Computed values

When the (10-10) surface of hexagonal Sr3CrN3 (#176) (spin-unpolarized) is calculated with r2SCAN meta-GGA, the specific surface energy is 0.84 J m-2.

We ran r²SCAN+rVV10 on the (111) surface of cubic CuZr2S4 (#227) and found that its specific surface energy is 0.94 J m-2.